Calculated properties

Compound, Space group, Case, Method, Result
orthorhombic Cs₅Nb₂S₄Br₉, No. 71, "Nb(Br)× (site 1 of 3), 40-atom supercell", vdW-DF2, net spin magnetic moment per cell 4.002 Bohr magnetons; max. atomic spin moment m_s 2.552 Bohr magnetons
NaTlMn2I8, P-3, -, r2SCAN+U+rVV10, DOS(E_F) 0.44 per eV per atom